DFT results

## Ta<sub>4</sub>Pt (space group I4/m, tetragonal)
HSE12s results
unit cell volume: 173.5 Å³
number of formula units Z: 2

## half-Heusler TaRuSb
DFT (PBE) results
unit cell volume (Z = 4): 236.9 Å³